- strontium manganese gallium germanide SrMnGa2Ge (space group P4/nmm): DFT (r2SCAN) theoretical density 5.70 g cm⁻³, formation energy ΔE_cp relative to the most competing phases -4 meV/atom, cohesive energy E_c 3.42 eV/atom, DOS at the Fermi level 0.13 per eV per atom